crystal & space group & case & functional & formation energy E$_f$ of the defect with charge 0 for a Fermi level at the top of the valence band [eV] & formation energy E$_f$ of the defect with charge -1 for a Fermi level at the top of the valence band [eV] \\
\hline
Cu$_2$CdGeTe$_2$Se$_2$ & Fmm2 & N dopant on a Te site, under the most favorable growth conditions for the defect & r2SCAN+rVV10 with HSE06 band edges & 2.82 & 2.85 \\